First-principles data

| crystal | symmetry | case | functional | remark | result |
|---|---|---|---|---|---|
| Sn5GeSi3C | Cm, monoclinic | at 0.5 GPa | optB88-vdW | - | density of states within about 0.2 eV of the Fermi energy 0.053 states/eV per atom |
| Ti3S3Se2Te | R3 | at 0.5 GPa | SOGGA11 | - | density of states within about 0.2 eV of the Fermi energy 0.319 states/eV per atom |
| CoPdNi4 | Cmmm, orthorhombic | +2.25% biaxial strain in the (001) plane | LDA | - | density of states within about 0.2 eV of the Fermi energy 1.522 states/eV per atom; spin polarization near E_F -79.08 %; maximum atom-resolved spin moment 1.808 μ_B |
| Pd8AgAu | P2/m, monoclinic | on the lattice of Cu8AgAu | HSE03 | - | density of states within about 0.2 eV of the Fermi energy 1.138 states/eV per atom |
| BaRh3Sn2 | P6/mmm, hexagonal | -3% biaxial strain in the (11-20) plane | r2SCAN+SOC | doubtful | density of states within about 0.2 eV of the Fermi energy 0.291 states/eV per atom; E_strain 29.80 meV per atom |
| Ti2W7 | P-3m1, trigonal | - | LDA | - | density of states within about 0.2 eV of the Fermi energy 0.720 states/eV per atom |
| GeSnS2Te2 | P-3m1, trigonal | - | LDA | - | density of states within about 0.2 eV of the Fermi energy 0.515 states/eV per atom |
| NiSnP | F-43m, cubic | - | r²SCAN | - | density of states within about 0.2 eV of the Fermi energy 0.589 states/eV per atom; mean Fermi velocity ⟨v_F⟩ 5.414 10⁵ m/s |
| Ga3AlN2As2 | R3m, rhombohedral | on the lattice of Ga3AlN2P2 | GGA-PBEsol | - | density of states within about 0.2 eV of the Fermi energy 0.136 states/eV per atom |
| Ag3Si | Pmm2 | - | HISS | - | density of states within about 0.2 eV of the Fermi energy 0.224 states/eV per atom; mean Fermi velocity ⟨v_F⟩ 11.61 10⁵ m/s |
| BaCdAg2Zn | F222, orthorhombic | - | HISS | - | density of states within about 0.2 eV of the Fermi energy 0.428 states/eV per atom |
| Hf2RuAu6 | C2/m, monoclinic | - | r²SCAN | - | density of states within about 0.2 eV of the Fermi energy 0.347 states/eV per atom |
| TaZn3 | P4/mmm, tetragonal | - | HSE | - | density of states within about 0.2 eV of the Fermi energy 0.203 states/eV per atom; G_VRH 65.51 GPa; Hill-averaged Young's modulus 165.9 GPa; elastic modulus C11 225.3 GPa; elastic modulus C12 67.49 GPa; elastic modulus C13 91.26 GPa |
| Sc4In2O | I4/mmm, tetragonal | - | r²SCAN | - | density of states within about 0.2 eV of the Fermi energy 0.470 states/eV per atom |
| Ca2PdAu(110) slab | Fm-3m, cubic | 5.0 Å film | r2SCAN+SOC | doubtful | density of states within about 0.2 eV of the Fermi energy 0.447 states/eV per atom |
| Nb5Mo3 | P4/mmm | - | vdW-DF3-opt1 | - | density of states within about 0.2 eV of the Fermi energy 0.773 states/eV per atom |
| Au3AgIn2 | P3m1, trigonal | - | v2-sregTM | - | density of states within about 0.2 eV of the Fermi energy 0.318 states/eV per atom |
| V2CrMo | P4/mmm, tetragonal | - | HISS | - | density of states within about 0.2 eV of the Fermi energy 0.617 states/eV per atom; mean Fermi velocity ⟨v_F⟩ 6.528 10⁵ m/s; elastic modulus C11 233.5 GPa; elastic modulus C12 317.8 GPa; elastic modulus C13 197.5 GPa; elastic modulus C33 363.6 GPa |
| Ta4N5 | I4/m, tetragonal | -2% biaxial strain in the (100) plane | r²SCAN | - | density of states within about 0.2 eV of the Fermi energy 0.167 states/eV per atom; E_strain 21.93 meV per atom; mean in-plane stress σ_∥ (positive = tensile) -15.86 GPa |
| Al2RuCu | Fm-3m, cubic | on the lattice of Ti2RuCu | r2SCAN+rVV10 | - | density of states within about 0.2 eV of the Fermi energy 0.415 states/eV per atom; mean Fermi velocity ⟨v_F⟩ 6.818 10⁵ m/s; isotropically averaged Drude plasma energy 6.213 eV; orientation-averaged ρλ product 9.493 10⁻¹⁶ Ω m² |
| La2Ni4PdSi3 | P-4m2, tetragonal | - | WC | - | density of states within about 0.2 eV of the Fermi energy 0.752 states/eV per atom |
| SbO2 | I41/amd, tetragonal | - | mTASK | - | density of states within about 0.2 eV of the Fermi energy 0.214 states/eV per atom |
| HfMo2Se2Te4 | P3m1, trigonal | on the lattice of TiMo2Se2Te4 | r2SCAN+rVV10 | - | density of states within about 0.2 eV of the Fermi energy 0.189 states/eV per atom |
| Pd2Te | P63/mmc | - | MS0 | - | density of states within about 0.2 eV of the Fermi energy 0.561 states/eV per atom |
| Cu3Au-type Pt3Sn | - | +1% uniaxial strain along [111] | AM05 | - | density of states within about 0.2 eV of the Fermi energy 0.306 states/eV per atom; mean Fermi velocity ⟨v_F⟩ 3.076 10⁵ m/s; E_strain 0.997 meV per atom; uniaxial stress (+ tensile, − compressive) 2.121 GPa |
| Mn2NiMg3 | P4/mmm | on the lattice of Mn2NiAl3 | GGA-PBEsol | - | density of states within about 0.2 eV of the Fermi energy 0.583 states/eV per atom; spin polarization near E_F -38.98 %; maximum atom-resolved spin moment 2.661 μ_B; magnetocrystalline anisotropy energy (MAE, easy axis positive) 0.043 meV per atom; MAE per unit volume (positive for easy-axis anisotropy) 0.554 MJ/m³; orbital moment m_orb of the most strongly magnetic element 0.021 μ_B |
| GdGa2 | P6/mmm, hexagonal | - | r²SCAN | - | density of states within about 0.2 eV of the Fermi energy 0.370 states/eV per atom; mean Fermi velocity ⟨v_F⟩ 6.305 10⁵ m/s; spin polarization near E_F -8.86 %; maximum atom-resolved spin moment 6.875 μ_B |
| Ni3SnN | Pm-3m | -1.5% biaxial strain in the (111) plane | HSE | - | density of states within about 0.2 eV of the Fermi energy 0.316 states/eV per atom |
| OsFeP2 | P21/m, monoclinic | - | GGA-PBEsol | doubtful: the average over energy may be far from the value at the Fermi level itself, and can even change the other way | density of states within about 0.2 eV of the Fermi energy 0.451 states/eV per atom |
| ReIr3 | P63/mmc, hexagonal | - | LDA | doubtful | density of states within about 0.2 eV of the Fermi energy 0.798 states/eV per atom |
| NbTa2Mo3 | Amm2, orthorhombic | on the lattice of NbW2Mo3 | r²SCAN | - | density of states within about 0.2 eV of the Fermi energy 0.601 states/eV per atom; isotropically averaged Drude plasma energy 7.572 eV; orientation-averaged ρλ product 7.184 10⁻¹⁶ Ω m² |
| VCo3Al2 | P4/mmm, tetragonal | - | r2SCAN+rVV10 | - | density of states within about 0.2 eV of the Fermi energy 0.576 states/eV per atom; spin polarization near E_F 77.47 %; maximum atom-resolved spin moment 1.021 μ_B |